First-principles data

Li2TaH5 (R-3m)
functional: r²SCAN
unit cell volume (hexagonal axes): 192.2 Å³
number of formula units Z: 3

Ca$_{2}$LaInSe$_{4}$ (P2/m)
functional: r2SCAN0
unit cell volume (8 atoms): 228.3 Å³

HfTi$_{5}$N$_{6}$ (C2/m)
functional: MACE-MPA-0 (machine-learned potential)
unit cell volume: 239.5 Å³
number of formula units Z: 2
volume per atom: 9.981 Å³

NbOF$_{2}$ (P4/mmm)
functional: AM05
unit cell volume (Z = 1): 63.78 Å³

KAlWO$_{5}$ (Cc)
functional: r²SCAN
unit cell volume: 426.2 Å³
number of formula units Z: 4
volume per atom: 13.32 Å³

La$_{3}$TiAl$_{2}$O$_{9}$ (P4/mmm)
functional: MACE-MPA-0 (machine-learned potential)
unit cell volume (Z = 1): 172.7 Å³

Al$_{3}$NbO$_{6}$ (P1)
functional: r²SCAN
unit cell volume: 568.2 Å³
number of formula units Z: 6
volume per atom: 9.470 Å³

sudovikovite (platinum diselenide)
functional: LDA
remark: doubtful: it relaxed to a cell whose proportions differ from the given one's by over 8%
unit cell volume: 57.57 Å³
number of atoms in the cell: 3
volume per atom: 19.19 Å³

MgPbSSe (P2/m)
functional: GGA-PBEsol
unit cell volume: 183.6 Å³
number of atoms in the cell: 8
volume per atom: 22.96 Å³

silver aluminum selenide (Pm)
functional: PET-MAD-S 1.6 (machine-learned potential)
unit cell volume (Z = 4): 363.4 Å³
volume per atom: 22.71 Å³

CoAg2AuIn2 (P3m1)
functional: GGA-PBEsol
unit cell volume: 102.1 Å³
number of formula units Z: 1

Zn2OCl2 (P-3m1)
functional: PBEsol+D3
unit cell volume: 76.65 Å³
number of formula units Z: 1

KIn$_{2}$ (P6/mmm)
functional: r²SCAN
unit cell volume (3 atoms): 95.49 Å³

NbV$_{3}$Rh$_{4}$In$_{2}$ (Amm2)
functional: PET-MAD-S 1.6 (machine-learned potential)
unit cell volume (20 atoms): 306.2 Å³

BaNiInO4 (P-1)
functional: r2SCAN+U
unit cell volume: 570.4 Å³
number of formula units Z: 6

PuAuSbH (P4/nmm)
functional: r²SCAN
unit cell volume: 148.9 Å³
number of formula units Z: 2